Simulation summary

magnesium cadmium zinc sulfide (Mg2CdZn2S5) (space group I-4m2) by DFT-r2SCAN -> unit cell volume 437.9 Å³, number of formula units Z 2, volume per atom 21.90 Å³
TiAl (space group I41/amd) by rev-vdW-DF2 -> unit cell volume (8 atoms) 130.4 Å³
hP12-B2W (space group P6_3/mmc) by r²SCAN+rVV10 -> unit cell volume (12 atoms) 109.2 Å³
CoCuAl (space group P3m1) by DFT-HSE06 (remark: doubtful) -> unit cell volume 79.05 Å³, number of atoms in the cell 6
intermetallic Ca4Ni4Al (space group C2/m) by MACE-MPA-0 (machine-learned potential) -> unit cell volume (18 atoms) 376.6 Å³
spinel In2O4Zn (space group Fd-3m) by WC -> unit cell volume (56 atoms) 722.9 Å³
wurtzite InN (space group P63mc) by DFT (LDA) -> unit cell volume (4 atoms) 61.26 Å³, volume per atom 15.31 Å³
cobalt silicide (CoSi) (space group Immm) by DFT-HSE06 -> unit cell volume 89.16 Å³, number of formula units Z 4, volume per atom 11.14 Å³
scandium molybdenum silicide (ScMoSi) (space group P4/nmm) by DFT-r2SCAN -> unit cell volume (6 atoms) 103.4 Å³
intermetallic LiLaIn6 (space group P4/mmm) by DFT-PBEsol -> unit cell volume (Z = 1) 193.3 Å³
HfS2SnTe2 (space group P-3m1) by vdW-DF2 -> unit cell volume 179.5 Å³, number of formula units Z 1
Al4Te2SeS (space group P3m1) by PBE+D3(BJ) -> unit cell volume 212.4 Å³, number of atoms in the cell 8